First-principles data

| crystal | space group | method | reflectivity for light of wavelength 450 nm [%] | reflectivity for light of wavelength 550 nm [%] | reflectivity for light of wavelength 633 nm [%] | reflectivity for light of wavelength 650 nm [%] |
|---|---|---|---|---|---|---|
| Np2ClF6 | Immm | r2SCAN+U | 8 | 8 | 7 | 7 |
| Sr2Ga3Si2 (strontium gallium silicide) | C2/m, No. 12 | r2SCAN | 54 | 50 | 50 | 50 |
| Ag-Ga compound AgGa8 | I4/mmm, No. 139 | r2SCAN | 90 | 91 | 90 | 90 |
| Po2SSb2 | R-3m, No. 166 | r2SCAN+rVV10 | 70 | 69 | 66 | 65 |